DFT results

ordered LiTa$_{0.5}$Nb$_{0.5}$O$_{3}$ (No. 148) by MACE-MPA-0+D3(BJ) (machine-learned potential) -> unit cell volume (hexagonal axes, 30 atoms) 323.3 Å³
Ni$_{6}$O$_{7}$ (No. 148) by r²SCAN -> unit cell volume (hexagonal axes) 365.0 Å³, number of atoms in the cell 39
SnGeSeTe (No. 6) by rev-vdW-DF2 -> unit cell volume 222.7 Å³, number of formula units Z 2
La2NpO4S (P4/mmm) by r²SCAN+U -> unit cell volume 137.8 Å³, number of atoms in the cell 8, volume per atom 17.23 Å³
Sn$_{3}$Ge$_{3}$Si$_{2}$C$_{4}$ (No. 1) by GGA-PBEsol -> unit cell volume 201.4 Å³, number of formula units Z 1
Ti6CoSe2 (P-62m) by vdW-DF3-opt2 -> unit cell volume (Z = 1) 137.4 Å³, volume per atom 15.27 Å³
CsTaSBr$_{4}$ (No. 5) by r²SCAN+rVV10 -> unit cell volume 450.2 Å³, number of formula units Z 2
ZnY$_{2}$SiN$_{4}$ (No. 121) by SevenNet-0 (machine-learned potential) -> unit cell volume 235.0 Å³, number of atoms in the cell 16
MnGa$_{2}$Si$_{3}$ (No. 25) by r²SCAN -> unit cell volume 1381 Å³, number of atoms in the cell 78
SnSi$_{4}$ (No. 141) by GFN1-xTB (tight binding) -> unit cell volume 473.6 Å³, number of formula units Z 4
Ba$_{2}$Zn$_{7}$Tl (No. 115) by PET-OMat-S (machine-learned potential) -> unit cell volume (Z = 1) 241.0 Å³
ordered In$_{0.5}$Ga$_{0.25}$Al$_{0.25}$N (No. 8) by PET-OMat-S (machine-learned potential) -> unit cell volume (16 atoms) 215.7 Å³
NiTi$_{4}$S$_{8}$ (No. 166) by r²SCAN -> unit cell volume (hexagonal axes, Z = 3) 719.2 Å³, volume per atom 18.44 Å³
Ca2FeMoO6 (P21/c) by r²SCAN+U -> unit cell volume (20 atoms) 233.6 Å³, volume per atom 11.68 Å³
KNa$_{2}$VO$_{4}$ (No. 11) by r²SCAN -> unit cell volume 239.0 Å³, number of atoms in the cell 16, volume per atom 14.94 Å³
CsKPdO$_{2}$ (No. 12) by MACE-MPA-0 (machine-learned potential) -> unit cell volume (Z = 4) 407.4 Å³